| Crystal | Symmetry | Functional | Result |
|---|---|---|---|
| tetragonal Ca2Cu4Ga3Ge | P-4m2 | r2SCAN meta-GGA | Drude plasma frequency 5.37 eV; root-mean-square Fermi velocity 7.20 ×10⁵ m/s; ρλ 13.0 ×10⁻¹⁶ Ω m²; minimum unscreened plasma frequency 2.65 eV; maximum plasma energy ħω_p 6.30 eV; resistivity–mean free path product along the best axis 9.52 ×10⁻¹⁶ Ω m² |
| monoclinic Na5EuTaP4 | Cc | r2SCAN meta-GGA | magnetic polarization J 0.30 T |